Q: What does r2SCAN+rVV10 give for Sr$_{4}$BiS$_{2}$ (Cmcm, #63)?
A: The number of interstitial electrons per formula unit is 0.33.

Q: What does r2SCAN+U+rVV10 give for CoO$_{2}$ (C2/m, #12)?
A: The avg. Bader charge (Co) is 1.69 e and the avg. Bader charge (O) is -0.84 e.

Task: estimate the r2SCAN with HSE06 band edges result for a vacant P site (VP) in ordered Ga$_{0.75}$Al$_{0.25}$P (P$\bar{4}$3m, #215) (in the growth that favours it most) (remark: further charges may be stable).
Answer: formation energy at the VBM for charge state -3 8.40 eV

Q: What does DFT-r2SCAN give for CuSbSn (F$\bar{4}$3m, #216) (remark: doubtful: the k-mesh, or the interpolation on it, may be too coarse)?
A: The direction-averaged CLTE at 300 K is 19.91 ppm/K and the Grüneisen coefficient at a temperature of 300 K is 2.405.

Q: What does r2SCAN+rVV10 give for Ca$_{8}$Bi$_{5}$I (I$\bar{4}$, #82)?
A: The convex hull distance ΔE$_{hull}$ is 0.0 meV/atom, the cohesive energy of the solid is 3.45 eV/atom, the ρ$_{calc}$ is 5.56 g cm⁻³ and the E$_{form}$ (SOC) is -1.144 eV/atom.

Task: estimate the HSE06 with spin–orbit coupling result for the In$_{0.1875}$Ga$_{0.8125}$As$_{0.9375}$P$_{0.0625}$/In$_{0.125}$Al$_{0.375}$Ga$_{0.5}$As interface on GaAs(001).
Answer: CBM of the second layer relative to the first layer 0.393 eV, VBM of the first layer relative to the second layer 0.178 eV, computed band gap of the first layer 1.110 eV and computed band gap of the second layer 1.681 eV

Q: What does r2SCAN+U give for AlCrSnO$_{6}$ (P4$_{2}$nm, #102)?
A: The net magnetization is 0.13 T and the Fermi-level spin polarization is 100 %.

Task: estimate the DFT-r2SCAN result for ordered Mg$_{0.75}$Zn$_{0.25}$Se (Amm2, #38) (+2% biaxial strain in the (010) plane, other dimensions held).
Answer: mean nearest-neighbor separation 2.549 Å, minimum first-shell coordination distance d$_{min}$ of Se 2.519 Å and longest Se–X distance (X = first-shell neighbor) 2.651 Å

Q: What does r2SCAN with spin–orbit coupling give for Ba$_{3}$AsN (Pm$\bar{3}$m, #221)?
A: The depth of the split-off band below the valence-band maximum is 0.094 eV, the spin splitting ΔE$_{VB}$ is 0.00 meV, the valence-band spin-splitting coefficient α is 0.00 eV Å, the spin-orbit-induced spin splitting in the conduction band is 0.00 meV and the conduction-band spin-splitting coefficient α is 0.00 eV Å.

Q: What does r2SCAN+U+rVV10 give for NiFe$_{2}$I$_{8}$ (C2/m, #12)?
A: The Fe–I nearest-neighbor distance is 2.50 Å and the Ni–I nearest-neighbor distance is 2.78 Å.

Q: What does r2SCAN+rVV10 give for HgMnSe2 (R-3m)?
A: The electric field gradient V$_{zz}$ at Mn is 0.01 ×10²¹ V/m² and the Se quadrupolar asymmetry parameter η$_{Q}$ is 0.00.

Task: estimate the DFT-r2SCAN result for RhPtSiAs (Pmn2$_{1}$, #31).
Answer: mean atomic volume 15 Å^3/atom

Q: What does DFT-r2SCAN give for SrPb$_{2}$NpO$_{8}$ (Cmmm, #65)?
A: The Np–O nearest-neighbor distance is 1.98 Å, the Pb–O nearest-neighbor distance is 2.17 Å and the Sr–O nearest-neighbor distance is 2.39 Å.

Task: estimate the r2SCAN+U result for Ni(SO$_{4}$)$_{2}$ (R3, #146).
Answer: convex hull distance ΔE$_{hull}$ 165 meV/atom and ρ$_{calc}$ 2.78 g cm⁻³

Task: estimate the rVV10 result for Mo2TiS5Se (Cm).
Answer: mean atomic volume 19 Å^3/atom

Q: What does DFT-r2SCAN give for DyCr$_{4}$Al$_{8}$ (I4/mmm, #139)?
A: The N(E$_{F}$) is 0.28 per eV per atom.

Task: estimate the DFT-r2SCAN result for Ir$_{2}$CuSi (Fm$\bar{3}$m, #225).
Answer: computed fundamental gap including spin–orbit effects 0.00 eV

Task: estimate the DFT-HSE06 result for CdI2-type TiCl$_{2}$.
Answer: computed minimum direct band gap 2.90 eV

Q: What does DFT-r2SCAN give for a (01$\bar{1}$2)-oriented surface of Ba$_{3}$W$_{2}$O$_{9}$ (R$\bar{3}$c, #167) (O-terminated, with BaO beneath)?
A: The scalar surface stress ½ Tr f (positive if tensile) is 1.3 N/m.

Task: estimate the r2SCAN+rVV10 result for Rb$_{4}$OCl (C2/c, #15).
Answer: electric field gradient V$_{zz}$ at O -0.58 ×10²¹ V/m², O quadrupolar asymmetry parameter η$_{Q}$ 0.05, magnitude of e²qQ/h at the O site 0.360 MHz, O NQR frequency ν$_{NQR}$ (highest line) 0.108 MHz, electric field gradient V$_{zz}$ at Cl -0.74 ×10²¹ V/m² and Cl quadrupolar asymmetry parameter η$_{Q}$ 0.28

Q: What does HSE06 with spin–orbit coupling give for electrons in beta-BaZr(PO$_{4}$)$_{2}$?
A: The maximum S²σ/τ at 300 K is 4.3 ×10¹⁰ W/(m K² s), the maximum S²σ/τ at 600 K is 11 ×10¹⁰ W/(m K² s) and the maximum S²σ/τ at 900 K is 17 ×10¹⁰ W/(m K² s).

Task: estimate the DFT-r2SCAN result for NbCoNi (Cmcm, #63).
Answer: average Bader volume of Nb 13.3 Å^3, average Bader volume of Co 13.1 Å^3 and average Bader volume of Ni 12.7 Å^3

Task: estimate the PET-OMat-S (machine-learned potential) result for YNi$_{4}$Ga (Cmmm, #65).
Answer: bulk elastic modulus 141 GPa

Task: estimate the DFT-r2SCAN result for a (100)-oriented surface of MgRh$_{3}$Al$_{2}$ (P4/mmm, #123) (MgAl$_{2}$-terminated, with 3 Rh beneath).
Answer: work function Φ 2.8 eV